DFT results

compound & space group & case & theory & remark & result & experiment \\
\hline
CdAl2Te4 & Pc & - & r2SCAN+rVV10 & - & D_calc 4.96 g/cm^3; signed distance to the hull of all other phases (positive above) 5 meV/atom; cohesive energy 3.22 eV/atom & CdAl2Te4 (tetragonal): density 5.1 g/cm³ \\
C13H10CdFNO5 & P-1 & - & r2SCAN+rVV10 & - & C45 0.9 GPa; C46 -2.0 GPa; C56 -2.8 GPa & - \\
Hf3Zr2C2N3 & C2/m & titanium incorporated on the zirconium sublattice (Ti_Zr), on 1 of 6 sublattice sites & TM & - & density of states N(E) averaged over approximately E_F ± 0.4 eV 0.235 states/eV per atom & - \\
YTiIr2Al & I-4m2 & - & DFT (r2SCAN) & - & interband part of Im ε(ω) at a photon energy of 0.5 eV 38; interband part of Im ε(ω) at a photon energy of 0.75 eV 60; interband part of Im ε(ω) at a photon energy of 1 eV 32; interband part of Im ε(ω) at a photon energy of 1.25 eV 23; interband part of Im ε(ω) at a photon energy of 1.5 eV 18; interband part of Im ε(ω) at a photon energy of 2 eV 16 & - \\
La2TiO5 & Pnma & - & DFT (r2SCAN) & - & energy above the hull (EAH) 0.0 meV/atom; cohesive energy 7.02 eV/atom; D_calc 5.44 g/cm^3 & density 5500 kg/m³ \\
Mn4Rh5Zn & P4/mmm & - & DFT (r2SCAN) & - & mean atoms-in-molecules (AIM) basin volume for Mn 10.3 Å^3; mean atoms-in-molecules (AIM) basin volume for Rh 17.1 Å^3; mean atoms-in-molecules (AIM) basin volume for Zn 10.7 Å^3 & - \\
PbNdMgOsO6 & P2_1 & - & DFT (r2SCAN) & - & shear modulus 70 GPa; Young's modulus E 183 GPa & - \\
Mn3Sb(PO4)6 & R3 & - & r2SCAN+U & - & D_calc 3.44 g/cm^3 & - \\
Ca2PtO4 & Cmmm & temperature: 300 K & DFT (r2SCAN) & - & lattice component of thermal conductivity (κ_l) 23 W m-1 K-1; lattice thermal conductivity without isotope scattering 24 W m-1 K-1; lattice thermal conductivity at a grain size of 100 nm 14 W m-1 K-1; lattice heat diffusivity 10 mm²/s; C_V/V 2.25 MJ/(m³ K); heat-capacity-weighted phonon–phonon linewidth in per cent of frequency 1.0 & - \\
ordered Sn0.5Ge0.5Te & R3m & nanosheet, layer number N = 1 & HSE12s & doubtful & valence band maximum below the vacuum level 5.0 eV & - \\
orthorhombic YFO & Pnma & - & r2SCAN+U & - & C11 328 GPa; C12 145 GPa; C13 145 GPa; C22 282 GPa; C23 127 GPa; C33 306 GPa & - \\
NiPdPtSn & P4/nmm & - & DFT (r2SCAN) & - & magnitude of e²qQ/h at the Pd site 74.8 MHz; position of the highest-frequency peak in the palladium NQR spectrum 22.4 MHz; tin electric field gradient (V_zz) -1.32 ×10²¹ V/m²; asymmetry parameter of the electric field gradient at Sn 0.00 & - \\
Ba2Al2As3 & C2/m & - & r2SCAN+rVV10 & - & C44 15.2 GPa; C55 24.4 GPa; C66 18.3 GPa; C15 -4.2 GPa; C25 1.8 GPa; C35 1.2 GPa & - \\
RbCrP2Se6S & C2 & - & r2SCAN+rVV10 & - & energy above the hull (EAH) 4 meV/atom; cohesive energy 3.37 eV/atom; D_calc 3.96 g/cm^3 & - \\
Mg6SeS5 & C2/m & - & DFT (r2SCAN) & - & C11 152 GPa; C12 40.6 GPa; C13 38.4 GPa; C22 152 GPa; C23 38.4 GPa; C33 155 GPa & - \\
Ba5SrO6 & C2/m & holes & HSE06+SOC & - & maximum power factor per unit relaxation time (PF/τ) at 300 K 31 ×10¹⁰ W/(m K² s); maximum power factor per unit relaxation time (PF/τ) at 600 K 56 ×10¹⁰ W/(m K² s); maximum power factor per unit relaxation time (PF/τ) at 900 K 66 ×10¹⁰ W/(m K² s) & - \\
CsBeUS4 & P2_1/m & - & r2SCAN+rVV10 & - & cesium electric field gradient (V_zz) 6.94 ×10²¹ V/m²; asymmetry parameter of the electric field gradient at Cs 0.85; magnitude of e²qQ/h at the Cs site 0.575 MHz; position of the highest-frequency peak in the cesium NQR spectrum 0.114 MHz; beryllium electric field gradient (V_zz) -0.086 ×10²¹ V/m²; asymmetry parameter of the electric field gradient at Be 0.41 & - \\
TaRuCo & P6_3/mmc & +3% axial strain in the [0001] direction & hybrid DFT (HSE06) & - & softest optical mode frequency at q = 0 (negative if unstable) 102.6 cm-1 & - \\
LaY3Al8 & P3m1 & - & DFT (r2SCAN) & - & B_0 80 GPa & - \\
NiHfCl6 & P-31c & - & r2SCAN+U+rVV10 & - & average on-site force constant of Ni 109 N/m; average on-site force constant of Hf 242 N/m; average on-site force constant of Cl 94 N/m & - \\
Ti3Mn2 & I4/mmm & u: 5.4, double counting: fixed, bands: r2scan, kelvin: 600 & r2SCAN+DMFT at 600 K with U = 5.4 eV and a fixed double counting & - & DMFT magnetic-ion character of the band-edge states (lesser of the two edge values, 0 if there is no gap or a broad band defines it) 0.00 % & - \\
Ni9SnSi2 & P4/mmm & - & DFT (r2SCAN) & - & Ni 3d PDOS at E_F (states/eV/Ni atom) 0.52; Sn 5s PDOS at E_F (states/eV/Sn atom) 0.001; Sn 5p PDOS at E_F (states/eV/Sn atom) 0.079; Si 3p PDOS at E_F (states/eV/Si atom) 0.073 & - \\
Fe11Si5 & Pm-3m & molybdenum incorporated on the iron sublattice (Mo_Fe) (next to 3 Fe and 5 Si), on 1 of 22 sublattice sites & DFT (r2SCAN) & doubtful & unit cell dimension a 5.636 Å; average distance from the dopant site to its 8 nearest neighbors 2.520 Å; atomic volume change ΔΩ/Ω_0 5.477 % & - \\
Ag3RhF6 & Fmmm & - & DFT (r2SCAN) & - & effective mass of electrons along the crystallographic b axis 0.45 m_e; m_e*[001] 0.71 m_e; effective electron mass in the a direction 0.82 m_e & - \\